{"formula": "AgCO2N6", "sg": "P2/c", "xc": "r²SCAN + spin-orbit coupling", "valence spin splitting [meV]": 0.00, "valence spin splitting coefficient α [eV Å]": 0.00, "conduction spin splitting [meV]": 0.00, "conduction spin splitting coefficient α [eV Å]": 0.00}
{"formula": "K2TiF8", "sg": "C2/m, #12", "xc": "r²SCAN + spin-orbit coupling", "valence spin splitting [meV]": 0.00, "valence spin splitting coefficient α [eV Å]": 0.00, "conduction spin splitting [meV]": 0.00, "conduction spin splitting coefficient α [eV Å]": 0.00}
{"formula": "Li3LaI6", "sg": "C2", "xc": "r²SCAN + spin-orbit coupling", "valence spin splitting [meV]": 0.00, "conduction spin splitting [meV]": 3}
{"formula": "Na2Ta2(P2O7)3", "sg": "P63/m", "xc": "r²SCAN + spin-orbit coupling", "valence spin splitting [meV]": 0.00, "valence spin splitting coefficient α [eV Å]": 0.00, "conduction spin splitting [meV]": 0.00, "conduction spin splitting coefficient α [eV Å]": 0.00}
{"formula": "KTlSb2O4", "sg": "C2, #5", "xc": "r²SCAN + spin-orbit coupling", "valence spin splitting [meV]": 14, "conduction spin splitting [meV]": 110, "conduction spin splitting coefficient α [eV Å]": 0.47}
{"formula": "Ag2InAsS4", "sg": "P1, #1", "xc": "r²SCAN + spin-orbit coupling", "valence spin splitting [meV]": 4, "valence spin splitting coefficient α [eV Å]": 0.09, "conduction spin splitting [meV]": 16}
{"formula": "Pb4(CO3)Cl6·H2O", "sg": "P21/m", "xc": "r²SCAN + spin-orbit coupling", "valence spin splitting [meV]": 0.00, "valence spin splitting coefficient α [eV Å]": 0.00, "conduction spin splitting [meV]": 0.00, "conduction spin splitting coefficient α [eV Å]": 0.00}
{"formula": "calcium indium sulfide", "sg": "P4_122, #91", "xc": "r²SCAN + spin-orbit coupling", "valence spin splitting [meV]": 0.00, "conduction spin splitting [meV]": 0.00}
{"formula": "C13H9FO3", "sg": "P-1, #2", "xc": "r²SCAN + spin-orbit coupling", "valence spin splitting [meV]": 0.00, "valence spin splitting coefficient α [eV Å]": 0.00, "conduction spin splitting [meV]": 0.00, "conduction spin splitting coefficient α [eV Å]": 0.00}
{"formula": "K3Ac2BiS6", "sg": "C2/m, #12", "xc": "r²SCAN + spin-orbit coupling", "valence spin splitting [meV]": 0.00, "valence spin splitting coefficient α [eV Å]": 0.00, "conduction spin splitting [meV]": 0.00, "conduction spin splitting coefficient α [eV Å]": 0.00}
{"formula": "ordered CdTe0.75Se0.25", "sg": "Pmm2, #25", "xc": "r²SCAN + spin-orbit coupling", "valence spin splitting [meV]": 0.00, "valence spin splitting coefficient α [eV Å]": 0.05, "conduction spin splitting [meV]": 0.00}
{"formula": "C2H7N4O5PZn", "sg": "P21/c", "xc": "r²SCAN + spin-orbit coupling", "valence spin splitting [meV]": 0.00, "valence spin splitting coefficient α [eV Å]": 0.00, "conduction spin splitting [meV]": 0.00, "conduction spin splitting coefficient α [eV Å]": 0.00}
{"formula": "Ga3AsSe3", "sg": "Cm, #8", "xc": "r²SCAN + spin-orbit coupling", "valence spin splitting [meV]": 1, "conduction spin splitting [meV]": 0.00, "conduction spin splitting coefficient α [eV Å]": 0.24}
{"formula": "Fr2Pt3S4", "sg": "Fmmm, #69", "xc": "r²SCAN + spin-orbit coupling", "valence spin splitting [meV]": 0.00, "valence spin splitting coefficient α [eV Å]": 0.00, "conduction spin splitting [meV]": 0.00, "conduction spin splitting coefficient α [eV Å]": 0.00}
{"formula": "Cs2LaCuCl6", "sg": "Fm-3m, #225", "xc": "r²SCAN + spin-orbit coupling", "valence spin splitting [meV]": 0.00, "valence spin splitting coefficient α [eV Å]": 0.00, "conduction spin splitting [meV]": 0.00, "conduction spin splitting coefficient α [eV Å]": 0.00}
{"formula": "Sr2AcPaO6", "sg": "P21/c", "xc": "r²SCAN + spin-orbit coupling", "valence spin splitting [meV]": 0.00, "valence spin splitting coefficient α [eV Å]": 0.00, "conduction spin splitting [meV]": 0.00, "conduction spin splitting coefficient α [eV Å]": 0.00}
{"formula": "C8H8O", "sg": "P21/c", "xc": "r²SCAN + spin-orbit coupling", "valence spin splitting [meV]": 0.00, "valence spin splitting coefficient α [eV Å]": 0.00, "conduction spin splitting [meV]": 0.00, "conduction spin splitting coefficient α [eV Å]": 0.00}
{"formula": "Sr6YRh(BO3)6", "sg": "R-3", "xc": "r²SCAN + spin-orbit coupling", "valence spin splitting [meV]": 0.00, "valence spin splitting coefficient α [eV Å]": 0.00, "conduction spin splitting [meV]": 0.00, "conduction spin splitting coefficient α [eV Å]": 0.00}
{"formula": "Sr2BiIn3O8", "sg": "R3m, #160", "xc": "r²SCAN + spin-orbit coupling", "valence spin splitting [meV]": 1, "conduction spin splitting [meV]": 140, "conduction spin splitting coefficient α [eV Å]": 0.84}
{"formula": "P4O6", "sg": "P21/m", "xc": "r²SCAN + spin-orbit coupling", "valence spin splitting [meV]": 0.00, "valence spin splitting coefficient α [eV Å]": 0.00, "conduction spin splitting [meV]": 0.00, "conduction spin splitting coefficient α [eV Å]": 0.00}
{"formula": "Sr3InP3", "sg": "Cmce, #64", "xc": "r²SCAN + spin-orbit coupling", "valence spin splitting [meV]": 0.00, "valence spin splitting coefficient α [eV Å]": 0.00, "conduction spin splitting [meV]": 0.00, "conduction spin splitting coefficient α [eV Å]": 0.00}
{"formula": "BaCu2GeS4", "sg": "I-42m, #121", "xc": "r²SCAN + spin-orbit coupling", "valence spin splitting [meV]": 0.00, "conduction spin splitting [meV]": 0.00}
{"formula": "TlAgSrF6", "sg": "P4_2nm, #102", "xc": "r²SCAN + spin-orbit coupling", "valence spin splitting [meV]": 0.00, "conduction spin splitting [meV]": 0.00}
{"formula": "Ba2AuP", "sg": "R3m, #160", "xc": "r²SCAN + spin-orbit coupling", "valence spin splitting [meV]": 26, "valence spin splitting coefficient α [eV Å]": 0.22, "conduction spin splitting [meV]": 42, "conduction spin splitting coefficient α [eV Å]": 0.50}